Computed values

Calculations on holes in C2H4N8O2Rb2 in P21/c with r2SCAN with spin–orbit coupling (remark: The holes are so heavy that they may hop rather than move in bands, which the calculation assumes) yield a Seebeck coefficient at 600 K (doping 1e+18 per cm³) of 756 μV/K, a Seebeck coefficient at 600 K (doping 1e+19 per cm³) of 558 μV/K, a Seebeck coefficient at 600 K (doping 1e+20 per cm³) of 358 μV/K and a Seebeck coefficient at 600 K (doping 1e+21 per cm³) of 151 μV/K.
With r2SCAN with spin–orbit coupling, we obtain for p-type carriers in Ru2VGa in #225 (remark: The undoped crystal's own electrons and holes change the coefficient by 10 μV/K or more up to 10²¹ per cm³ at 300 K, up to 10²¹ at 600 K and up to 10²¹ at 900 K, and the second set's often at heavier doping and lower temperature too. Those values hang on the overlap, and on giving electrons and holes the same relaxation time. HSE06 gives these bands no gap) a Seebeck coefficient at 600 K (doping 1e+18 per cm³) of 2 μV/K, a Seebeck coefficient at 600 K (doping 1e+19 per cm³) of 2 μV/K, a Seebeck coefficient at 600 K (doping 1e+20 per cm³) of 3 μV/K and a Seebeck coefficient at 600 K (doping 1e+21 per cm³) of 10 μV/K.
With r2SCAN with spin–orbit coupling, we obtain for holes in C2H4AgN5O5 in Cc (remark: The holes are so heavy that they may hop rather than move in bands, which the calculation assumes) a Seebeck coefficient at 600 K (doping 1e+18 per cm³) of 808 μV/K, a Seebeck coefficient at 600 K (doping 1e+19 per cm³) of 610 μV/K, a Seebeck coefficient at 600 K (doping 1e+20 per cm³) of 411 μV/K and a Seebeck coefficient at 600 K (doping 1e+21 per cm³) of 209 μV/K.
With HSE06 with spin–orbit coupling, we obtain for electron carriers in half-Heusler YNiSb a Seebeck coefficient at 600 K (doping 1e+18 per cm³) of -78 μV/K, a Seebeck coefficient at 600 K (doping 1e+19 per cm³) of -414 μV/K, a Seebeck coefficient at 600 K (doping 1e+20 per cm³) of -267 μV/K and a Seebeck coefficient at 600 K (doping 1e+21 per cm³) of -93 μV/K.
With r2SCAN with spin–orbit coupling, we obtain for holes in CsB9H14 in P-1 (remark: The holes are so heavy that they may hop rather than move in bands, which the calculation assumes) a Seebeck coefficient at 600 K (doping 1e+18 per cm³) of 774 μV/K, a Seebeck coefficient at 600 K (doping 1e+19 per cm³) of 576 μV/K, a Seebeck coefficient at 600 K (doping 1e+20 per cm³) of 377 μV/K and a Seebeck coefficient at 600 K (doping 1e+21 per cm³) of 171 μV/K.
With r2SCAN with spin–orbit coupling, we obtain for holes in ZnSc2Se4 in Fd-3m (remark: The undoped crystal's own electrons and holes change the coefficient by 10 μV/K or more up to 10¹⁸ per cm³ at 600 K and up to 10¹⁹ at 900 K, and the second set's often at heavier doping and lower temperature too. Those values, of which some even have their sign reversed, hang on the gap, and on giving electrons and holes the same relaxation time. r2SCAN usually makes a gap too narrow. HSE06 gives these bands a gap of 0.85 eV) a Seebeck coefficient at 600 K (doping 1e+18 per cm³) of 206 μV/K, a Seebeck coefficient at 600 K (doping 1e+19 per cm³) of 362 μV/K, a Seebeck coefficient at 600 K (doping 1e+20 per cm³) of 185 μV/K and a Seebeck coefficient at 600 K (doping 1e+21 per cm³) of 67 μV/K.
With r2SCAN with spin–orbit coupling, we obtain for holes in GaAlSb2 in P-4m2 (remark: The undoped crystal's own electrons and holes change the coefficient by 10 μV/K or more up to 10¹⁸ per cm³ at 600 K and up to 10¹⁹ at 900 K, and the second set's often at heavier doping and lower temperature too. Those values hang on the gap, and on giving electrons and holes the same relaxation time. r2SCAN usually makes a gap too narrow. HSE06 gives these bands a gap of 0.86 eV) a Seebeck coefficient at 600 K (doping 1e+18 per cm³) of 493 μV/K, a Seebeck coefficient at 600 K (doping 1e+19 per cm³) of 314 μV/K, a Seebeck coefficient at 600 K (doping 1e+20 per cm³) of 144 μV/K and a Seebeck coefficient at 600 K (doping 1e+21 per cm³) of 56 μV/K.
With r2SCAN with spin–orbit coupling, we obtain for electron carriers in La2NCl3 in #72 a Seebeck coefficient at 600 K (doping 1e+18 per cm³) of -714 μV/K, a Seebeck coefficient at 600 K (doping 1e+19 per cm³) of -516 μV/K, a Seebeck coefficient at 600 K (doping 1e+20 per cm³) of -321 μV/K and a Seebeck coefficient at 600 K (doping 1e+21 per cm³) of -140 μV/K.
Calculations on electrons in RbPO2F2 in Pnma with r2SCAN with spin–orbit coupling yield a Seebeck coefficient at 600 K (doping 1e+18 per cm³) of -504 μV/K, a Seebeck coefficient at 600 K (doping 1e+19 per cm³) of -308 μV/K and a Seebeck coefficient at 600 K (doping 1e+20 per cm³) of -131 μV/K.
Calculations on electron carriers in SnNS in #14 with r2SCAN with spin–orbit coupling yield a Seebeck coefficient at 600 K (doping 1e+18 per cm³) of -605 μV/K, a Seebeck coefficient at 600 K (doping 1e+19 per cm³) of -408 μV/K, a Seebeck coefficient at 600 K (doping 1e+20 per cm³) of -220 μV/K and a Seebeck coefficient at 600 K (doping 1e+21 per cm³) of -89 μV/K.
With HSE06 with spin–orbit coupling, we obtain for electron carriers in Sn(AsO4)F in #62 a Seebeck coefficient at 600 K (doping 1e+18 per cm³) of -459 μV/K, a Seebeck coefficient at 600 K (doping 1e+19 per cm³) of -265 μV/K and a Seebeck coefficient at 600 K (doping 1e+20 per cm³) of -100 μV/K.
With r2SCAN with spin–orbit coupling, we obtain for holes in NbS2Br2 in P-1 a Seebeck coefficient at 600 K (doping 1e+18 per cm³) of 738 μV/K, a Seebeck coefficient at 600 K (doping 1e+19 per cm³) of 540 μV/K, a Seebeck coefficient at 600 K (doping 1e+20 per cm³) of 341 μV/K and a Seebeck coefficient at 600 K (doping 1e+21 per cm³) of 141 μV/K.
With HSE06 with spin–orbit coupling, we obtain for electron carriers in calcium pentafluoroaluminate in #14 a Seebeck coefficient at 600 K (doping 1e+18 per cm³) of -509 μV/K, a Seebeck coefficient at 600 K (doping 1e+19 per cm³) of -313 μV/K and a Seebeck coefficient at 600 K (doping 1e+20 per cm³) of -136 μV/K.
With HSE06 with spin–orbit coupling, we obtain for p-type carriers in C9H9Br2CuN2 in #12 (remark: The holes are so heavy that they may hop rather than move in bands, which the calculation assumes) a Seebeck coefficient at 600 K (doping 1e+18 per cm³) of 800 μV/K, a Seebeck coefficient at 600 K (doping 1e+19 per cm³) of 603 μV/K, a Seebeck coefficient at 600 K (doping 1e+20 per cm³) of 405 μV/K and a Seebeck coefficient at 600 K (doping 1e+21 per cm³) of 213 μV/K.
Calculations on holes in Cd4BeS5 in I-4 with HSE06 with spin–orbit coupling yield a Seebeck coefficient at 600 K (doping 1e+18 per cm³) of 696 μV/K, a Seebeck coefficient at 600 K (doping 1e+19 per cm³) of 498 μV/K, a Seebeck coefficient at 600 K (doping 1e+20 per cm³) of 304 μV/K and a Seebeck coefficient at 600 K (doping 1e+21 per cm³) of 129 μV/K.
With HSE06 with spin–orbit coupling, we obtain for electron carriers in CuBSeS in #24 a Seebeck coefficient at 600 K (doping 1e+18 per cm³) of -553 μV/K, a Seebeck coefficient at 600 K (doping 1e+19 per cm³) of -358 μV/K, a Seebeck coefficient at 600 K (doping 1e+20 per cm³) of -178 μV/K and a Seebeck coefficient at 600 K (doping 1e+21 per cm³) of -57 μV/K.
With HSE06 with spin–orbit coupling, we obtain for holes in BaAg2SnSe2S2 in C2 a Seebeck coefficient at 600 K (doping 1e+18 per cm³) of 474 μV/K, a Seebeck coefficient at 600 K (doping 1e+19 per cm³) of 280 μV/K and a Seebeck coefficient at 600 K (doping 1e+20 per cm³) of 112 μV/K.
Calculations on electrons in Ti3SnO8 in Immm with r2SCAN with spin–orbit coupling yield a Seebeck coefficient at 600 K (doping 1e+18 per cm³) of -684 μV/K, a Seebeck coefficient at 600 K (doping 1e+19 per cm³) of -486 μV/K, a Seebeck coefficient at 600 K (doping 1e+20 per cm³) of -295 μV/K and a Seebeck coefficient at 600 K (doping 1e+21 per cm³) of -134 μV/K.
Calculations on holes in Bi6GeTe10 in R-3m with r2SCAN with spin–orbit coupling (remark: The undoped crystal's own electrons and holes change the coefficient by 10 μV/K or more up to 10¹⁹ per cm³ at 300 K, up to 10²⁰ at 600 K and up to 10²⁰ at 900 K, and the second set's often at heavier doping and lower temperature too. Those values, of which some even have their sign reversed, hang on the gap, and on giving electrons and holes the same relaxation time. r2SCAN usually makes a gap too narrow. HSE06 gives these bands a gap of 0.02 eV) yield a Seebeck coefficient at 600 K (doping 1e+18 per cm³) of 9 μV/K, a Seebeck coefficient at 600 K (doping 1e+19 per cm³) of 65 μV/K and a Seebeck coefficient at 600 K (doping 1e+20 per cm³) of 167 μV/K.
With HSE06 with spin–orbit coupling, we obtain for p-type carriers in Mg2InSbO6 in #146 a Seebeck coefficient at 600 K (doping 1e+18 per cm³) of 850 μV/K, a Seebeck coefficient at 600 K (doping 1e+19 per cm³) of 652 μV/K, a Seebeck coefficient at 600 K (doping 1e+20 per cm³) of 453 μV/K and a Seebeck coefficient at 600 K (doping 1e+21 per cm³) of 254 μV/K.
Calculations on electrons in Ca6GaN5 in P63/mcm with r2SCAN with spin–orbit coupling (remark: The undoped crystal's own electrons and holes change the coefficient by 10 μV/K or more up to 10¹⁸ per cm³ at 900 K, and the second set's often at heavier doping and lower temperature too. Those values hang on the gap, and on giving electrons and holes the same relaxation time. r2SCAN usually makes a gap too narrow) yield a Seebeck coefficient at 600 K (doping 1e+18 per cm³) of -465 μV/K, a Seebeck coefficient at 600 K (doping 1e+19 per cm³) of -271 μV/K and a Seebeck coefficient at 600 K (doping 1e+20 per cm³) of -110 μV/K.
With r2SCAN with spin–orbit coupling, we obtain for p-type carriers in Bi4GeTe6S in #164 (remark: The undoped crystal's own electrons and holes change the coefficient by 10 μV/K or more up to 10¹⁹ per cm³ at 300 K, up to 10²⁰ at 600 K and up to 10²⁰ at 900 K, and the second set's often at heavier doping and lower temperature too. Those values, of which some even have their sign reversed, hang on the gap, and on giving electrons and holes the same relaxation time. r2SCAN can close a real gap. HSE06 gives these bands a gap of 0.06 eV) a Seebeck coefficient at 600 K (doping 1e+20 per cm³) of 153 μV/K and a Seebeck coefficient at 600 K (doping 1e+21 per cm³) of 46 μV/K.
Calculations on p-type carriers in BaPtSi in #198 with HSE06 with spin–orbit coupling yield a Seebeck coefficient at 600 K (doping 1e+18 per cm³) of 13 μV/K, a Seebeck coefficient at 600 K (doping 1e+19 per cm³) of 13 μV/K, a Seebeck coefficient at 600 K (doping 1e+20 per cm³) of 13 μV/K and a Seebeck coefficient at 600 K (doping 1e+21 per cm³) of 13 μV/K.
With HSE06 with spin–orbit coupling, we obtain for electrons in CdAlCl4 in P-1 a Seebeck coefficient at 600 K (doping 1e+18 per cm³) of -549 μV/K, a Seebeck coefficient at 600 K (doping 1e+19 per cm³) of -353 μV/K, a Seebeck coefficient at 600 K (doping 1e+20 per cm³) of -169 μV/K and a Seebeck coefficient at 600 K (doping 1e+21 per cm³) of -39 μV/K.
Calculations on p-type carriers in Ag2GaAlO4 in #164 with r2SCAN with spin–orbit coupling yield a Seebeck coefficient at 600 K (doping 1e+18 per cm³) of 841 μV/K, a Seebeck coefficient at 600 K (doping 1e+19 per cm³) of 642 μV/K, a Seebeck coefficient at 600 K (doping 1e+20 per cm³) of 444 μV/K and a Seebeck coefficient at 600 K (doping 1e+21 per cm³) of 245 μV/K.
With r2SCAN with spin–orbit coupling, we obtain for electrons in NbRhSn in F-43m (remark: The undoped crystal's own electrons and holes change the coefficient by 10 μV/K or more up to 10¹⁸ per cm³ at 900 K, and the second set's often at heavier doping and lower temperature too. Those values hang on the gap, and on giving electrons and holes the same relaxation time. HSE06 gives these bands a gap of 1.28 eV) a Seebeck coefficient at 600 K (doping 1e+18 per cm³) of -532 μV/K, a Seebeck coefficient at 600 K (doping 1e+19 per cm³) of -336 μV/K, a Seebeck coefficient at 600 K (doping 1e+20 per cm³) of -159 μV/K and a Seebeck coefficient at 600 K (doping 1e+21 per cm³) of -56 μV/K.
Calculations on p-type carriers in GaAlF6 in #148 with HSE06 with spin–orbit coupling (remark: The holes are so heavy that they may hop rather than move in bands, which the calculation assumes) yield a Seebeck coefficient at 600 K (doping 1e+18 per cm³) of 898 μV/K, a Seebeck coefficient at 600 K (doping 1e+19 per cm³) of 700 μV/K, a Seebeck coefficient at 600 K (doping 1e+20 per cm³) of 502 μV/K and a Seebeck coefficient at 600 K (doping 1e+21 per cm³) of 303 μV/K.
With r2SCAN with spin–orbit coupling, we obtain for p-type carriers in BiN2F5 in #71 (remark: The holes are so heavy that they may hop rather than move in bands, which the calculation assumes) a Seebeck coefficient at 600 K (doping 1e+18 per cm³) of 858 μV/K, a Seebeck coefficient at 600 K (doping 1e+19 per cm³) of 660 μV/K, a Seebeck coefficient at 600 K (doping 1e+20 per cm³) of 461 μV/K and a Seebeck coefficient at 600 K (doping 1e+21 per cm³) of 260 μV/K.
With HSE06 with spin–orbit coupling, we obtain for electron carriers in BaSr4S5 in #71 a Seebeck coefficient at 600 K (doping 1e+18 per cm³) of -583 μV/K, a Seebeck coefficient at 600 K (doping 1e+19 per cm³) of -386 μV/K, a Seebeck coefficient at 600 K (doping 1e+20 per cm³) of -196 μV/K and a Seebeck coefficient at 600 K (doping 1e+21 per cm³) of -64 μV/K.
Calculations on electron carriers in orthorhombic vanadium(V) oxide in #59 with r2SCAN with spin–orbit coupling yield a Seebeck coefficient at 600 K (doping 1e+18 per cm³) of -731 μV/K, a Seebeck coefficient at 600 K (doping 1e+19 per cm³) of -532 μV/K, a Seebeck coefficient at 600 K (doping 1e+20 per cm³) of -336 μV/K and a Seebeck coefficient at 600 K (doping 1e+21 per cm³) of -154 μV/K.
With r2SCAN with spin–orbit coupling, we obtain for p-type carriers in CsZn2(BO3)Cl2 in #155 a Seebeck coefficient at 600 K (doping 1e+18 per cm³) of 728 μV/K, a Seebeck coefficient at 600 K (doping 1e+19 per cm³) of 530 μV/K, a Seebeck coefficient at 600 K (doping 1e+20 per cm³) of 331 μV/K and a Seebeck coefficient at 600 K (doping 1e+21 per cm³) of 135 μV/K.
Calculations on holes in SrGa2(P2O7)2 in P-1 with HSE06 with spin–orbit coupling (remark: The holes are so heavy that they may hop rather than move in bands, which the calculation assumes) yield a Seebeck coefficient at 600 K (doping 1e+18 per cm³) of 780 μV/K, a Seebeck coefficient at 600 K (doping 1e+19 per cm³) of 582 μV/K, a Seebeck coefficient at 600 K (doping 1e+20 per cm³) of 384 μV/K and a Seebeck coefficient at 600 K (doping 1e+21 per cm³) of 189 μV/K.